Calculated properties

Cs<sub>4</sub>HgAs<sub>2</sub> in R-3m
functional: r2SCAN+rVV10
elastic stiffness C11: 22.9 GPa
elastic stiffness C12: 10.8 GPa
elastic stiffness C13: 7.4 GPa
elastic stiffness C33: 30.8 GPa
elastic stiffness C44: 3.7 GPa
elastic stiffness C14: -0.7 GPa

Cd<sub>3</sub>BeO<sub>4</sub> in Pmn2<sub>1</sub>
functional: r2SCAN
elastic stiffness C11: 165 GPa
elastic stiffness C12: 109 GPa
elastic stiffness C13: 102 GPa
elastic stiffness C22: 176 GPa
elastic stiffness C23: 106 GPa
elastic stiffness C33: 189 GPa

Nb<sub>2</sub>VSe<sub>6</sub> in P-1
functional: r2SCAN+rVV10
elastic stiffness C24: -1.7 GPa
elastic stiffness C25: 0.5 GPa
elastic stiffness C26: -0.5 GPa
elastic stiffness C34: -18.9 GPa
elastic stiffness C35: 0.5 GPa
elastic stiffness C36: -1.0 GPa

Sc<sub>3</sub>NiSi<sub>3</sub> in C2/m
functional: r2SCAN
elastic stiffness C44: 89.6 GPa
elastic stiffness C55: 74.1 GPa
elastic stiffness C66: 79.6 GPa
elastic stiffness C15: 2.4 GPa
elastic stiffness C25: 1.3 GPa
elastic stiffness C35: 3.1 GPa

C<sub>8</sub>H<sub>6</sub>Cl<sub>4</sub>CuN<sub>4</sub> in P2<sub>1</sub>/c
functional: r2SCAN+rVV10
elastic stiffness C44: 20.2 GPa
elastic stiffness C55: 4.8 GPa
elastic stiffness C66: 5.4 GPa
elastic stiffness C15: -0.2 GPa
elastic stiffness C25: -2.6 GPa
elastic stiffness C35: -0.2 GPa

C4H8MnN2O6 in C2/c
functional: r2SCAN+U+rVV10
elastic stiffness C46: -1.9 GPa

Hf<sub>4</sub>MoAl<sub>3</sub> in P4/mmm
functional: r2SCAN
remark: elastically unstable
elastic stiffness C11: 131 GPa
elastic stiffness C12: 155 GPa
elastic stiffness C13: 106 GPa
elastic stiffness C33: 176 GPa
elastic stiffness C44: 66.4 GPa
elastic stiffness C66: 68.8 GPa

HfTi<sub>5</sub> in P-62m
functional: r2SCAN
elastic stiffness C11: 179 GPa
elastic stiffness C12: 89.0 GPa
elastic stiffness C13: 76.4 GPa
elastic stiffness C33: 195 GPa
elastic stiffness C44: 52.3 GPa

In<sub>2</sub>ZrSe<sub>3</sub> in P2<sub>1</sub>/m
functional: r2SCAN+rVV10
elastic stiffness C11: 33.8 GPa
elastic stiffness C12: 9.9 GPa
elastic stiffness C13: 20.3 GPa
elastic stiffness C22: 71.2 GPa
elastic stiffness C23: 12.8 GPa
elastic stiffness C33: 34.7 GPa

Sc<sub>2</sub>FeGe<sub>2</sub> in C2/m
functional: r2SCAN
elastic stiffness C46: 2.7 GPa

C<sub>13</sub>H<sub>11</sub>NO<sub>4</sub> in P-1
functional: r2SCAN+rVV10
elastic stiffness C24: 2.8 GPa
elastic stiffness C25: -2.3 GPa
elastic stiffness C26: -2.4 GPa
elastic stiffness C34: -2.0 GPa
elastic stiffness C35: 6.6 GPa
elastic stiffness C36: -2.2 GPa

La<sub>2</sub>RhIr in Amm2
functional: r2SCAN
elastic stiffness C44: 19.6 GPa
elastic stiffness C55: 37.0 GPa
elastic stiffness C66: 16.0 GPa

KNb<sub>2</sub>Cl<sub>11</sub> in P-1
functional: r2SCAN+rVV10
elastic stiffness C24: 1.7 GPa
elastic stiffness C25: -1.2 GPa
elastic stiffness C26: -0.2 GPa
elastic stiffness C34: 0.6 GPa
elastic stiffness C35: 1.3 GPa
elastic stiffness C36: 2.7 GPa

Mg<sub>2</sub>RuZn in Imm2
functional: r2SCAN
elastic stiffness C11: 136 GPa
elastic stiffness C12: 89.8 GPa
elastic stiffness C13: 84.6 GPa
elastic stiffness C22: 134 GPa
elastic stiffness C23: 34.4 GPa
elastic stiffness C33: 141 GPa

TeO<sub>3</sub> in C2/m
functional: r2SCAN+rVV10
elastic stiffness C46: -3.5 GPa

glaserite-type Rb<sub>3</sub>NaRu<sub>2</sub>O<sub>8</sub>
functional: r2SCAN
elastic stiffness C11: 51.0 GPa
elastic stiffness C12: 18.9 GPa
elastic stiffness C13: 11.6 GPa
elastic stiffness C33: 83.2 GPa
elastic stiffness C44: 12.8 GPa
elastic stiffness C14: 0.7 GPa